First-principles data

We ran HSE06 + spin-orbit coupling on the GaP<sub>0.375</sub>As<sub>0.625</sub>–In<sub>0.1875</sub>Al<sub>0.375</sub>Ga<sub>0.4375</sub>P heterointerface, pseudomorphic on GaAs(001) and found that its electron barrier from GaP0.375As0.625 into In0.1875Al0.375Ga0.4375P is -0.114 eV, its hole barrier from GaP0.375As0.625 into In0.1875Al0.375Ga0.4375P is 0.480 eV, its calculated energy gap of GaP0.375As0.625 is 1.605 eV and its calculated energy gap of In<sub>0.1875</sub>Al<sub>0.375</sub>Ga<sub>0.4375</sub>P is 1.971 eV. We ran r²SCAN on Y4HfRh5 [P4/mmm] and found that its elastic constant C<sub>11</sub> is 175 GPa, its elastic constant C<sub>12</sub> is 98.9 GPa, its elastic constant C<sub>13</sub> is 111 GPa, its elastic constant C<sub>33</sub> is 161 GPa, its elastic constant C<sub>44</sub> is 41.3 GPa and its elastic constant C<sub>66</sub> is 40.0 GPa.